Calculated properties

compound, space group, theory, result
Sr2Ge3O8, P-1, HSE06 hybrid DFT, cell volume V (Z = 1) 168.5 Å³; volume per atom 12.96 Å³
thiourea phase I (CH4N2S), -, r2SCAN+rVV10, volume of the unit cell 335.0 Å³; number of atoms in the cell 32; volume per atom 10.47 Å³
GeSiS3, P21/c, r2SCAN+rVV10, conventional cell volume 463.8 Å³; number of atoms in the cell 20
Sc2SiO5, Pnnm, HSEsol, unit cell volume 425.9 Å³; number of atoms in the cell 32; volume per atom 13.31 Å³
InAlP2 (indium aluminum phosphide), Pmc21, SevenNet-l3i5 (machine-learned potential), unit cell volume 189.1 Å³; number of formula units Z 2
Pb2HgSn2Te5 (lead mercury tin telluride), P4mm, GGA-PBEsol, unit cell volume 304.3 Å³; number of formula units Z 1
Bi2MnTe4 (bismuth manganese telluride), R-3m, revTPSS, volume of the conventional unit cell (hexagonal axes) 665.3 Å³; number of formula units Z 3
ScB3N4, P-43m, PET-OMAD-S (machine-learned potential), unit cell volume 61.97 Å³; number of atoms in the cell 8